First-principles data

amorphous Sb25Se75; r2SCAN+rVV10 (remark: a learned potential made the glass); dens. 4.930 g cm⁻³; average number of nearest neighbors per atom 2.39; bond length (mean) 2.571 Å; formation energy relative to the pure elements -0.0689 eV per atom
PdHfO4 (#13); r2SCAN; crystallographic density Dx 8.43 g cm⁻³; energy above the convex hull of competing phases 92 meV per atom; atomization energy per atom 5.67 eV per atom